crystal; symmetry; case; theory; remark; result
ZnAu2F8; P21/c; fluorine-site sulfur, site 4e at 0.44 0.7 0.28; r2SCAN with HSE06 band edges; -; "(+2/+1) level's depth below the conduction band minimum 3.73 eV; (+1/0) level relative to the valence band maximum 1.68 eV; (+1/0) level's depth below the conduction band minimum 2.24 eV; (0/-1) level relative to the valence band maximum 3.27 eV; (0/-1) level's depth below the conduction band minimum 0.65 eV"
CaTiSiO5; C2/c; Ti vacancy; HSE; -; "(+4/+3) level's depth below the conduction band minimum 3.68 eV; (+3/+2) level's depth below the conduction band minimum 3.38 eV; (+2/+1) level relative to the valence band maximum 1.53 eV; (+2/+1) level's depth below the conduction band minimum 3.15 eV"
KAsF6; R-3m; fluorine-site sulfur; r2SCAN with HSE06 band edges; further charges may be stable; "(+3/+2) level's depth below the conduction band minimum 6.29 eV; (+2/+1) level relative to the valence band maximum 2.07 eV; (+2/+1) level's depth below the conduction band minimum 5.89 eV; (+1/0) level relative to the valence band maximum 3.22 eV; (+1/0) level's depth below the conduction band minimum 4.74 eV"
ordered AlSb0.75As0.25; P-43m; antisite arsenic on the aluminum sublattice; DD-RSH-CAM; -; "(+2/+1) level's depth below the conduction band minimum 1.16 eV; (+1/0) level's depth below the conduction band minimum 0.72 eV"
C; Fd-3m; Au on C's site; HSE; -; (-1/-2) level's depth below the conduction band minimum 0.66 eV
alpha-Li2O; -; lithium-site vanadium; DD-RSH-CAM; -; "(+4/+3) level's depth below the conduction band minimum 8.65 eV; (+3/+2) level relative to the valence band maximum 1.70 eV; (+3/+2) level's depth below the conduction band minimum 7.42 eV; (+2/+1) level relative to the valence band maximum 4.71 eV"
a-Al50N50; -; aluminum-site tellurium, mean over sites; HSE; "this method failed its lab check in oxides; a learned potential made the glass"; (+3/+1) level's depth below the conduction band minimum 3.24 eV
BaBPO5; P3221; interstitial boron; HSE; -; "(0/-1) level's depth below the conduction band minimum 2.71 eV; (-1/-2) level's depth below the conduction band minimum 2.61 eV; (-2/-3) level's depth below the conduction band minimum 1.13 eV"
SrTiO3; P4mm; titanium-site aluminum; r2SCAN with HSE06 band edges; By its imaginary polar vibration the perfect crystal would distort at 0 K, and these numbers are for the undistorted form; (+1/-1) level's depth below the conduction band minimum 2.95 eV